First-principles data

| Crystal | Space group | Theory | Result |
|---|---|---|---|
| Rb₃PmEr₂S₆ | C2/m | r²SCAN+rVV10 shifted to the HSE06 gap | RI (λ = 589 nm, ⊥ ab plane) 2.17; refractive index n along [010] at λ = 589 nm 2.29; na(589 nm) 2.29 |
| ordered Ga₀.₅Al₀.₅Sb | R3m | r²SCAN+rVV10 shifted to the HSE06 gap | ordinary index no at 589 nm (E ⊥ c) 4.16; n (E ∥ c, λ = 589 nm) 4.17 |
| InNbO₄ | Cmcm | r²SCAN shifted to the HSE06 gap | na(589 nm) 1.90; refractive index n along [010] at λ = 589 nm 1.96; n (E ∥ c, λ = 589 nm) 1.99 |
| Rb₂NaCrI₆ | C2/m | r²SCAN+U+rVV10 shifted to the HSE06 gap | refractive index n for 589 nm light polarised at 47° to the c axis 2.20; index of refraction at 34° to the a-axis for a wavelength of 589 nm 2.41; refractive index n along [010] at λ = 589 nm 2.43 |
| C₁₃H₁₅FO₂ | P-1 | r²SCAN+rVV10 shifted to the HSE06 gap | RI at 589 nm (vibration direction 25° from b) 1.57; refractive index n for 589 nm light polarised at 41° to the c axis 1.77; index of refraction at 40° to the a-axis for a wavelength of 589 nm 1.78 |
| CaMg₁₄VO₁₆ | Pmmm | r²SCAN+U shifted to the HSE06 gap | na(589 nm) 1.78; refractive index n along [010] at λ = 589 nm 1.76; n (E ∥ c, λ = 589 nm) 1.78 |
| Ba₃MnMo₂O₉ | C2 | r²SCAN+U shifted to the HSE06 gap | index of refraction at 30° to the a-axis for a wavelength of 589 nm 2.01; refractive index n along [010] at λ = 589 nm 2.06; refractive index n for 589 nm light polarised at 30° to the c axis 2.21 |
| C₆H₁₈O₈P₂Zn | C2/c | r²SCAN+rVV10 shifted to the HSE06 gap | index of refraction at 5° to the a-axis for a wavelength of 589 nm 1.55; refractive index n along [010] at λ = 589 nm 1.56; refractive index (589 nm, nearly ⊥ ab plane) 1.57 |
| Li₆CaCeO₆ | P-31c | r²SCAN shifted to the HSE06 gap | ordinary index no at 589 nm (E ⊥ c) 1.80; n (E ∥ c, λ = 589 nm) 1.84 |
| C12H18AgN5O3S | Pmn21 | r²SCAN+rVV10 shifted to the HSE06 gap | na(589 nm) 1.77; refractive index n along [010] at λ = 589 nm 1.83; n (E ∥ c, λ = 589 nm) 1.68 |
| Sr₂RhH₇ | C2/c | r²SCAN shifted to the HSE06 gap | refractive index n along [010] at λ = 589 nm 2.08; index of refraction at 50° to the a-axis for a wavelength of 589 nm 2.09; refractive index n for 589 nm light polarised at 26° to the c axis 2.10 |
| Tl₅TaS₄Cl₂ | Amm2 | r²SCAN+rVV10 shifted to the HSE06 gap | na(589 nm) 2.68; refractive index n along [010] at λ = 589 nm 2.61; n (E ∥ c, λ = 589 nm) 2.52 |
| Sr₇H₁₂At₂ | P-6 | r²SCAN shifted to the HSE06 gap | ordinary index no at 589 nm (E ⊥ c) 2.12; n (E ∥ c, λ = 589 nm) 2.09 |
| NaBiTeS | R3m | r²SCAN+rVV10 shifted to the HSE06 gap | ordinary index no at 589 nm (E ⊥ c) 4.43; n (E ∥ c, λ = 589 nm) 3.59 |
| BiZn₂VO₆ | P-1 | r²SCAN shifted to the HSE06 gap | refractive index n for 589 nm light polarised at 25° to the c axis 2.17; RI at 589 nm (vibration direction 37° from b) 2.20; index of refraction at 24° to the a-axis for a wavelength of 589 nm 2.23 |
| C₁₂H₁₃ClN₂O₃ | P2₁ | r²SCAN+rVV10 shifted to the HSE06 gap | refractive index n for 589 nm light polarised at 28° to the c axis 1.53; refractive index n along [010] at λ = 589 nm 1.85; index of refraction at 29° to the a-axis for a wavelength of 589 nm 1.92 |
| RbGaSbH | P3m1 | r²SCAN+rVV10 shifted to the HSE06 gap | ordinary index no at 589 nm (E ⊥ c) 3.30; n (E ∥ c, λ = 589 nm) 2.47 |
| CaIr(BO₃)₂ | R-3 | r²SCAN shifted to the HSE06 gap | ordinary index no at 589 nm (E ⊥ c) 1.73; n (E ∥ c, λ = 589 nm) 1.63 |
| BaLaCuTe₃ | Cmcm | r²SCAN+rVV10 shifted to the HSE06 gap | na(589 nm) 3.23; refractive index n along [010] at λ = 589 nm 3.10; n (E ∥ c, λ = 589 nm) 3.27 |
| Mn₅CrO₁₂ | C2/m | r²SCAN+U+rVV10 shifted to the HSE06 gap | RI (λ = 589 nm, ⊥ ab plane) 2.27; refractive index n along [010] at λ = 589 nm 2.86; na(589 nm) 2.86 |
| LaPaN₂Te | I4mm | r²SCAN shifted to the HSE06 gap+SOC | ordinary index no at 589 nm (E ⊥ c) 3.66; n (E ∥ c, λ = 589 nm) 3.34 |
| ordered Cs₁.₅Rb₀.₅MoO₄ | P-3m1 | r²SCAN shifted to the HSE06 gap | ordinary index no at 589 nm (E ⊥ c) 1.76; n (E ∥ c, λ = 589 nm) 1.79 |
| ZnGa2TeSe3 | P1 | r²SCAN+rVV10 shifted to the HSE06 gap | index of refraction at 38° to the a-axis for a wavelength of 589 nm 2.95; RI at 589 nm (vibration direction 30° from b) 2.96; refractive index n for 589 nm light polarised at 15° to the c axis 3.05 |
| Tb₃ONSe₂ | C2/m | r²SCAN shifted to the HSE06 gap | index of refraction at 40° to the a-axis for a wavelength of 589 nm 2.52; refractive index n for 589 nm light polarised at 48° to the c axis 2.59; refractive index n along [010] at λ = 589 nm 2.61 |